PbFe<sub>2</sub>TiO<sub>6</sub> (R3)
functional: PET-OMat-S (machine-learned potential)
volume of the unit cell (hexagonal axes, Z = 3): 358.3 Å³

Rb₃ScTeO₆ (R-3c)
functional: r2SCAN meta-GGA
unit cell volume (hexagonal axes, 66 atoms): 1157 Å³
volume per atom: 17.53 Å³

α-lead(II) oxide (P4/nmm)
functional: r2SCAN+rVV10
unit cell volume: 79.32 Å³
number of formula units Z: 2

Sc<sub>3</sub>AlN (P6<sub>3</sub>/mmc)
functional: HSE06 hybrid DFT
volume of the conventional unit cell (Z = 2): 177.4 Å³
volume per atom: 17.74 Å³

C15 GdFe<sub>2</sub> (Fd-3m)
functional: r2SCAN meta-GGA
unit cell volume: 402.5 Å³
number of atoms in the cell: 24

B-tantalum pentoxide
functional: r2SCAN meta-GGA
conventional cell volume (28 atoms): 335.2 Å³

HfZrN<sub>2</sub> (R-3m)
functional: DFT (PBEsol)
cell volume (hexagonal axes): 139.1 Å³
number of formula units Z: 3
volume per atom: 11.59 Å³

CaYScTiO<sub>6</sub> (Pc)
functional: r2SCAN meta-GGA
volume of the conventional unit cell (20 atoms): 234.0 Å³
volume per atom: 11.70 Å³